First-principles data

C$_{4}$H$_{10}$ONBr in P2$_{1}$/c was studied in r2SCAN+rVV10, where its self-trapped hole level depth equals 1.99 eV and its hole self-trapping energy equals 0.757 eV. An indium atom occupying a calcium lattice site (In$_\text{Ca}$) in V$_{2}$CaO$_{5}$ in Pmmn (substitution level 1/4) was studied in PBEsol+DMFT, where its largest screened d-shell local moment in the paramagnetic phase equals 0.997 μB and its largest unscreened (instantaneous) d-shell local moment equals 1.588 μB. AlZnCo$_{2}$ in Fm$\bar{3}$m (double counting: fixed, bands: pbesol, kelvin: 600) was studied in PBEsol+DMFT at 600 K with a fixed double counting, paramagnetic, where its gap in the paramagnetic DMFT spectral function equals 0.0 eV, its DMFT mass renormalization equals 1.47, its DMFT Sommerfeld coefficient per mole of formula units equals 6.0 mJ/(mol K²), its max. long-lived local moment m$_{z}$ (DMFT, PM phase) equals 0.15 μB and its largest instantaneous local magnetic moment along one axis from DMFT equals 1.33 μB. SnPdRh in Pnma was studied in r²SCAN, where its elastic constant C$_{11}$ equals 224 GPa, its elastic constant C$_{12}$ equals 128 GPa, its elastic constant C$_{13}$ equals 110 GPa, its elastic constant C$_{22}$ equals 248 GPa, its elastic constant C$_{23}$ equals 161 GPa and its elastic constant C$_{33}$ equals 264 GPa. Within r²SCAN, ZnBi$_{2}$O$_{5}$ in Pbca is found to have an E$_{hull}$ of 33 meV per atom, an E$_{coh}$ of 3.73 eV atom⁻¹, a density of 8.39 g/cc and a formation energy with SOC of -1.087 eV atom⁻¹. Within r²SCAN, IrS$_{2}$ in Pnma is found to have an E$_{form}$ of -0.5 eV atom⁻¹. In the lab, IrS2 (Pnma) shows a formation enthalpy of -138 kJ/mol, or -0.4768 eV/atom. Within r²SCAN, SnCo$_{3}$B in Pm$\bar{3}$m is found to have an atomic volume of 11 Å^3/atom. Within HSE06, the vacancy-fluorine pair (VSi–FC) in 4H-SiC is found to have a trap level E$_{t}$ − E$_{v}$ (2+/+) of 0.74 eV, a trap depth E$_{c}$ − E$_{t}$ (2+/+) of 2.40 eV, a trap level E$_{t}$ − E$_{v}$ (+/0) of 1.72 eV, a trap depth E$_{c}$ − E$_{t}$ (+/0) of 1.42 eV, a trap level E$_{t}$ − E$_{v}$ (0/−) of 2.04 eV and a trap depth E$_{c}$ − E$_{t}$ (0/−) of 1.11 eV. Within HSE06, CaSr$_{4}$Te$_{5}$ (112) in I4/mmm (half a layer of CaTe termination above SrTe, from the bulk band edges) is found to have a CBM depth below vacuum of 2.5 eV. Within r2SCAN+rVV10 with HSE06 band edges, hydrogen in an interstitial position (H$_\text{i}$) in orpiment (As$_{2}$S$_{3}$) (in the growth environment that most promotes this defect) is found to have a formation energy with the Fermi level at midgap of 1.29 eV. In$_{3}$Rh$_{4}$Y in R$\bar{3}$m was studied in r²SCAN, where its L* equals 74, its a* value equals 1, its CIELAB b* equals 0.00 and its CIE 1976 a,b chroma equals 2. InSnSbSe in R3m was studied in r2SCAN+rVV10, where its indium 5s occupation number per atom equals 1.2, its In 5s-band center vs. E$_{F}$ (occupied states) equals -5.68 eV, its indium 5p occupation number per atom equals 1.7, its tin 5s occupation number per atom equals 1.8, its Sn 5s-band center vs. E$_{F}$ (occupied states) equals -5.88 eV and its tin 5p occupation number per atom equals 2.0.